{"formula": "Ga(SO4)F", "sg": "C2/c", "xc": "r2SCAN", "energy above hull [meV/atom]": 0.0, "cohesive energy [eV/atom]": 4.44, "density [g/cm³]": 3.91}
{"formula": "MnCaPH", "sg": "P4/nmm", "xc": "r2SCAN", "energy above hull [meV/atom]": 0.0, "cohesive energy [eV/atom]": 3.67, "density [g/cm³]": 3.34}
{"formula": "C17H18O5", "sg": "C2", "xc": "r2SCAN+rVV10", "energy above hull [meV/atom]": 192, "cohesive energy [eV/atom]": 4.96, "density [g/cm³]": 1.41}
{"formula": "yttrium zinc indium selenide YZnInSe3", "sg": "Cmcm", "xc": "r2SCAN+rVV10", "energy above hull [meV/atom]": 60, "cohesive energy [eV/atom]": 4.04, "density [g/cm³]": 5.36}
{"formula": "lanthanum cobalt nitride LaCoN3", "sg": "C2/m", "xc": "r2SCAN", "energy above hull [meV/atom]": 36, "cohesive energy [eV/atom]": 5.21, "density [g/cm³]": 5.07}
{"formula": "Fr2ScInF6", "sg": "Fm-3m", "xc": "r2SCAN", "energy above hull [meV/atom]": 26, "density [g/cm³]": 5.76, "formation energy with spin-orbit coupling [eV/atom]": -3.267}
{"formula": "BiPoCl", "sg": "P3m1", "xc": "r2SCAN+rVV10", "energy above hull [meV/atom]": 0.0, "cohesive energy [eV/atom]": 2.77, "density [g/cm³]": 7.48, "formation energy with spin-orbit coupling [eV/atom]": -0.586}
{"formula": "sodium yttrium scandium sulfide Na2YScS4", "sg": "P2/m", "xc": "r2SCAN", "energy above hull [meV/atom]": 13, "cohesive energy [eV/atom]": 4.83, "density [g/cm³]": 2.99}
{"formula": "lanthanum cobalt silver nitride La6CoAg2N", "sg": "P21/c", "xc": "r2SCAN", "energy above hull [meV/atom]": 78, "cohesive energy [eV/atom]": 4.26, "density [g/cm³]": 6.70}
{"formula": "FeSbP4O14", "sg": "Pna21", "xc": "r2SCAN+U", "energy above hull [meV/atom]": 6, "density [g/cm³]": 3.52, "formation energy with spin-orbit coupling [eV/atom]": -2.212}
{"formula": "Cs3AsBr6", "sg": "P21/c", "xc": "r2SCAN+rVV10", "energy above hull [meV/atom]": 70, "cohesive energy [eV/atom]": 2.85, "density [g/cm³]": 3.95}
{"formula": "silver lead neptunium chloride Ag2PbNpCl8", "sg": "P-1", "xc": "r2SCAN+rVV10", "energy above hull [meV/atom]": 47, "cohesive energy [eV/atom]": 3.53, "density [g/cm³]": 4.84, "formation energy with spin-orbit coupling [eV/atom]": -1.432}
{"formula": "RbBa2Nb3O10", "sg": "P4/mmm", "xc": "r2SCAN", "energy above hull [meV/atom]": 0.0, "cohesive energy [eV/atom]": 6.33, "density [g/cm³]": 5.40}
{"formula": "KO8", "sg": "P1", "xc": "r2SCAN", "energy above hull [meV/atom]": 14, "cohesive energy [eV/atom]": 2.94, "density [g/cm³]": 1.87}
{"formula": "LiTlHgTe2", "sg": "C2/m", "xc": "r2SCAN+rVV10", "energy above hull [meV/atom]": 30, "cohesive energy [eV/atom]": 2.45, "density [g/cm³]": 7.46, "formation energy with spin-orbit coupling [eV/atom]": -0.479}
{"formula": "PuBr2Cl2", "sg": "Cmmm", "xc": "r2SCAN+rVV10", "energy above hull [meV/atom]": 64, "cohesive energy [eV/atom]": 3.66, "density [g/cm³]": 5.03, "formation energy with spin-orbit coupling [eV/atom]": -1.827}
{"formula": "MnCO3", "sg": "Pnma", "xc": "r2SCAN+U", "energy above hull [meV/atom]": 32, "density [g/cm³]": 3.59, "observed": "MnCO3 (rhombohedral, R-3c): density 3.7 g/cm³ (single crystal)"}
{"formula": "SnBrCl", "sg": "Pnma", "xc": "r2SCAN+rVV10", "energy above hull [meV/atom]": 0.0, "cohesive energy [eV/atom]": 3.12, "density [g/cm³]": 4.56, "formation energy with spin-orbit coupling [eV/atom]": -1.027}
{"formula": "C14H9F5N2O2", "sg": "P21", "xc": "r2SCAN+rVV10", "energy above hull [meV/atom]": 295, "cohesive energy [eV/atom]": 5.13, "density [g/cm³]": 1.78}
{"formula": "ordered W0.5Mo0.5Se2", "sg": "P-3m1", "xc": "r2SCAN+rVV10", "energy above hull [meV/atom]": 1, "cohesive energy [eV/atom]": 4.89, "density [g/cm³]": 7.98, "formation energy with spin-orbit coupling [eV/atom]": -0.671}
{"formula": "C15H17NO4", "sg": "P-1", "xc": "r2SCAN+rVV10", "energy above hull [meV/atom]": 139, "cohesive energy [eV/atom]": 4.94, "density [g/cm³]": 1.45}
{"formula": "strontium terbium gold telluride SrTbAuTe3", "sg": "Cmcm", "xc": "r2SCAN+rVV10", "remark": "4f levels left out", "energy above hull [meV/atom]": 10, "density [g/cm³]": 7.59, "formation energy with spin-orbit coupling [eV/atom]": -1.373}
{"formula": "SnCr2TeO8", "sg": "Cmmm", "xc": "r2SCAN+U", "energy above hull [meV/atom]": 44, "density [g/cm³]": 6.09, "formation energy with spin-orbit coupling [eV/atom]": -1.869}
{"formula": "potassium lanthanum sulfide", "sg": "P63/mmc", "xc": "r2SCAN+rVV10", "energy above hull [meV/atom]": 10, "cohesive energy [eV/atom]": 5.02, "density [g/cm³]": 3.49}